- BeB2O4 (Cc): DFT (r2SCAN) unit cell volume (Z = 8) 397.0 Å³
- SSe3Tl4 (Fmm2, No. 42): DFT (r2SCAN) unit cell volume 920.7 Å³, number of formula units Z 4, volume per atom 28.77 Å³
- aluminium oxyhydroxide (C2/m, No. 12): DFT (r2SCAN) unit cell volume 364.8 Å³, number of formula units Z 12
- ErPt (P6_3/mmc, No. 194): DFT (r2SCAN) unit cell volume 90.48 Å³, number of formula units Z 2, volume per atom 22.62 Å³
- PbB2O3F2 (P31m): BEEF-vdW unit cell volume 89.06 Å³, number of atoms in the cell 8
- CuHfSi2 (P4/nmm, No. 129): DFT (r2SCAN) unit cell volume (8 atoms) 120.6 Å³
- Cd3Mg3Se2Te4 (Cm, No. 8): DFT (r2SCAN) unit cell volume 764.9 Å³, number of formula units Z 2
- rock-salt rubidium fluoride (Fm-3m, No. 225): PBE+D3 unit cell volume (8 atoms) 182.4 Å³
- KHgSe (C2/m): DFT (r2SCAN) unit cell volume 372.6 Å³, number of atoms in the cell 12
- AgMoZr2 (P4/mmm, No. 123): SCAN unit cell volume (Z = 1) 76.88 Å³
- Co2FePd (P4/mmm, No. 123): DFT (r2SCAN) unit cell volume 98.64 Å³, number of formula units Z 2, volume per atom 12.33 Å³
- Nb2Pd3Se8 (Pbam, No. 55): DFT (r2SCAN) unit cell volume (Z = 2) 607.9 Å³
- calcium hydride (Fm-3m, No. 225): revTPSS unit cell volume (12 atoms) 159.2 Å³
- Ge2I6Sn (Fdd2, No. 43): r2SCAN+rVV10 unit cell volume 2712 Å³, number of formula units Z 8
- cubic PbHfO3 (Pm-3m): DFT (r2SCAN) unit cell volume (5 atoms) 69.87 Å³
- P6Si7Zn3 (P-42m, No. 111): LAK unit cell volume 631.4 Å³, number of atoms in the cell 32